DFT results

| compound | symmetry | system | theory | remark | CBM effective mass [m0] |
|---|---|---|---|---|---|
| Mg₃SnTe₄ | I4̄2m, No. 121 | - | r²SCAN+rVV10 | - | 0.53 |
| BiNbO₄ | I4₁/amd, No. 141 | - | MS1 | - | 0.51 |
| CIn₄Cl₆O | R3m, No. 160 | - | HSE06+D3(BJ) | - | 1.07 |
| La₂CoScO₆ | Fm3̄m, No. 225 | - | r²SCAN+U | - | 0.98 |
| Li₂SnGeSe₂S₂ | Fmm2, No. 42 | - | r2SCAN | - | 0.68 |
| K₂CuPdF₆ | I4/mmm, No. 139 | - | r2SCAN | - | 2.50 |
| Mg6S5Se | P-3m1 | - | HSE06 | - | 0.33 |
| TlBa4SbO8 | Cmmm | - | r2SCAN | - | 0.48 |
| As₂O₃ | P2₁, No. 4 | - | r²SCAN+rVV10 | - | 0.96 |
| Cs₂Au₂HfSe₄ | C222, No. 21 | - | r2SCAN | - | 0.27 |
| Cs2MnPdBr6 | Fm-3m | - | r²SCAN+U+rVV10 | - | 0.40 |
| Zr3Ti2S10 | C2/m | sheet, 1 layer | r²SCAN+D3(BJ) | - | 0.75 |
| Rb₂CdTiO₄ | I4̄, No. 82 | - | PBEsol | - | 0.61 |
| Ga2Si2O7 | C2/m | - | PBEsol | - | 0.37 |
| Na₂H₂Se | C2/c, No. 15 | - | r2SCAN | - | 0.41 |
| Al2GeS | I-42d | - | r2SCAN | - | 0.39 |
| Ca₂BiCl | R3̄m, No. 166 | - | optB88-vdW | - | 0.15 |
| Ta2O5 | C2/m | - | r2SCAN | - | 0.48 |
| Ca₆Sb₂AsP | P2₁/c, No. 14 | - | r²SCAN+rVV10 | - | 0.91 |
| Li₂CeYTe₄ | P2/m, No. 10 | - | r²SCAN+rVV10 | - | 0.53 |
| K₄ZnSb₂ | R3̄m, No. 166 | - | r²SCAN+D4 | - | 0.25 |
| CsNaIn₂Br₄ | P2/m, No. 10 | - | r2SCAN | - | 0.50 |
| CaIn₂O₄ | Cmcm, No. 63 | - | r2SCAN | - | 0.27 |
| Cs2Ce2SeS3 | P3m1 | - | r²SCAN+rVV10 | - | 1.30 |
| Mg₄GeSe₃S₂ | Cm, No. 8 | - | WC | doubtful | 0.15 |
| In₂NbCl₆ | P2₁/c, No. 14 | - | r²SCAN+rVV10 | - | 4.50 |
| PdBrCl | P21/c | - | r²SCAN+rVV10 | - | 1.20 |
| BaAu₂Br₈ | I422, No. 97 | - | r²SCAN+rVV10 | - | 0.64 |
| LaLu2NbO7 | Cmcm | - | r2SCAN | doubtful | 1.98 |
| Li₂ThBr₆ | P3̄1m, No. 162 | - | HSE06+D3(BJ) | - | 1.37 |
| C12H7N2O7Pr | Cc | - | r²SCAN+rVV10 | - | 2.90 |
| K₂SrCeTe₄ | P2/m, No. 10 | - | r²SCAN+rVV10 | - | 32.00 |